First-principles data

1. amorphous Ge–O (33.3 at.% Ge and 66.7 at.% O): r²SCAN+rVV10 (remark: a learned potential made the glass) lattice vibrational entropy at room temperature 2.35 k_B per atom, zero-point vibrational energy (ZPVE) 79.1 meV/atom
2. MnC12N4H8Se2Cl2 [P-1]: r²SCAN+rVV10 heat capacity Cv at 50 K 84 J/(mol K), heat capacity Cv at 100 K 157 J/(mol K), heat capacity Cv at 200 K 252 J/(mol K), heat capacity Cv at 298 K 331 J/(mol K), heat capacity Cv at 600 K 499 J/(mol K), heat capacity Cv at 1000 K 600 J/(mol K)
3. BiPt2BaAs [P2_1/m]: r²SCAN hull distance 47 meV/atom, atomisation energy per atom 4.47 eV/atom, density of states at the Fermi energy 0.67 per eV per atom, bare electronic specific heat coefficient γ 7.95 mJ/(mol K²), ρ_calc 10.81 g/cm³, formation energy E_f calculated with spin–orbit coupling (SOC) -0.708 eV/atom
4. Hg3CaF8 [Pm-3m]: r²SCAN mean coefficient of linear thermal expansion at room temperature 18.02 ppm/°C, CP(T = 300 K) 281.2 J/(mol K), entropy S at T = 298.15 K 359.2 J/(mol K)
5. CdI2-type vanadium ditelluride (VTe2), biaxially strained by -3% in the (0001) plane: PBEsol+DMFT electronic specific heat coefficient 15.321 mJ/(mol K²)
6. InZrRu2 [Fm-3m]: r²SCAN hull distance 24 meV/atom, atomisation energy per atom 5.62 eV/atom, density of states at the Fermi energy 0.98 per eV per atom, bare electronic specific heat coefficient γ 9.20 mJ/(mol K²), ρ_calc 10.1 g/cm³
7. U4LuO4S5 [I4/mmm]: r²SCAN atomisation energy per atom 6.53 eV/atom, density of states at the Fermi energy 0.32 per eV per atom, bare electronic specific heat coefficient γ 10.5 mJ/(mol K²), ρ_calc 8.89 g/cm³, formation energy E_f calculated with spin–orbit coupling (SOC) -2.795 eV/atom
8. Pb3YbCa2Li3 [P-6m2]: r²SCAN hull distance 0.0 meV/atom, atomisation energy per atom 2.75 eV/atom, density of states at the Fermi energy 0.58 per eV per atom, bare electronic specific heat coefficient γ 12.33 mJ/(mol K²), ρ_calc 6.49 g/cm³, formation energy E_f calculated with spin–orbit coupling (SOC) -0.628 eV/atom
9. BiSr4AsO [I4mm]: r²SCAN+rVV10 heat capacity Cv at 50 K 79.1 J/(mol K), heat capacity Cv at 100 K 128.1 J/(mol K), heat capacity Cv at 200 K 157.5 J/(mol K), heat capacity Cv at 298 K 165.9 J/(mol K), heat capacity Cv at 600 K 172.2 J/(mol K), heat capacity Cv at 1000 K 173.6 J/(mol K)
10. Al5Ir4Ta [P4/mmm]: r²SCAN hull distance 31 meV/atom, atomisation energy per atom 6.33 eV/atom, density of states at the Fermi energy 0.17 per eV per atom, bare electronic specific heat coefficient γ 4.0 mJ/(mol K²), ρ_calc 12.83 g/cm³, formation energy E_f calculated with spin–orbit coupling (SOC) -0.867 eV/atom
11. PdTa2S6 [C2/m]: r²SCAN+rVV10 hull distance 0.0 meV/atom, atomisation energy per atom 5.38 eV/atom, density of states at the Fermi energy 0.07 per eV per atom, bare electronic specific heat coefficient γ 1.53 mJ/(mol K²), ρ_calc 6.25 g/cm³, formation energy E_f calculated with spin–orbit coupling (SOC) -0.978 eV/atom
12. Al4GaNi2 [R-3m]: r²SCAN hull distance 102 meV/atom, atomisation energy per atom 4.15 eV/atom, density of states at the Fermi energy 0.41 per eV per atom, bare electronic specific heat coefficient γ 6.72 mJ/(mol K²), ρ_calc 4.47 g/cm³
13. PtIr4V5 [P4/mmm]: r²SCAN hull distance 48 meV/atom, atomisation energy per atom 6.33 eV/atom, density of states at the Fermi energy 0.96 per eV per atom, bare electronic specific heat coefficient γ 22.5 mJ/(mol K²), ρ_calc 14.7 g/cm³, formation energy E_f calculated with spin–orbit coupling (SOC) -0.572 eV/atom
14. PdTa3N [Cmcm]: r²SCAN hull distance 103 meV/atom, atomisation energy per atom 7.22 eV/atom, density of states at the Fermi energy 0.50 per eV per atom, bare electronic specific heat coefficient γ 5.90 mJ/(mol K²), ρ_calc 15.06 g/cm³, formation energy E_f calculated with spin–orbit coupling (SOC) -0.671 eV/atom
15. CsYSe4 [P4/nbm]: r²SCAN+rVV10 heat capacity Cv at 50 K 67.2 J/(mol K), heat capacity Cv at 100 K 112.8 J/(mol K), heat capacity Cv at 200 K 138.0 J/(mol K), heat capacity Cv at 298 K 144.0 J/(mol K), heat capacity Cv at 600 K 148.2 J/(mol K), heat capacity Cv at 1000 K 149.4 J/(mol K)
16. Y3Al2Si4 [C2/m]: r²SCAN hull distance 57 meV/atom, atomisation energy per atom 4.85 eV/atom, density of states at the Fermi energy 0.38 per eV per atom, bare electronic specific heat coefficient γ 8.10 mJ/(mol K²), ρ_calc 4.05 g/cm³
17. Pd3Cu3Sn2 [P-6m2]: r²SCAN, quasi-harmonic to first order, at constant pressure, with the electrons' part, if any r2SCAN isobaric heat capacity at room temperature 204.0 J/(mol K)
18. Ni2Sc3Si3 [Cmcm]: r²SCAN hull distance 0.0 meV/atom, atomisation energy per atom 5.33 eV/atom, density of states at the Fermi energy 0.31 per eV per atom, bare electronic specific heat coefficient γ 5.92 mJ/(mol K²), ρ_calc 4.47 g/cm³
19. AlZn2Ag [R-3m]: r²SCAN hull distance 38 meV/atom, atomisation energy per atom 2.35 eV/atom, density of states at the Fermi energy 0.26 per eV per atom, bare electronic specific heat coefficient γ 2.44 mJ/(mol K²), ρ_calc 7.12 g/cm³
20. BaSrRhSn [R3m]: PBEsol+DMFT electronic specific heat coefficient 16.452 mJ/(mol K²)
21. Cd2PdMg6 [P-62m]: r²SCAN hull distance 0.0 meV/atom, atomisation energy per atom 2.08 eV/atom, density of states at the Fermi energy 0.34 per eV per atom, bare electronic specific heat coefficient γ 7.11 mJ/(mol K²), ρ_calc 4.33 g/cm³
22. CrIr3 [P63/mmc], +2.25% uniaxial strain along [0001]: PBEsol+DMFT electronic specific heat coefficient 12.060 mJ/(mol K²)
23. PdNiCo6 [Pm], Pm site ordering, fraction of unlike pairs = 67%: PBEsol+DMFT electronic specific heat coefficient 142.16 mJ/(mol K²)
24. SrPd9Ge3 [C2/m]: r²SCAN hull distance 88 meV/atom, atomisation energy per atom 4.33 eV/atom, density of states at the Fermi energy 0.45 per eV per atom, bare electronic specific heat coefficient γ 13.9 mJ/(mol K²), ρ_calc 9.84 g/cm³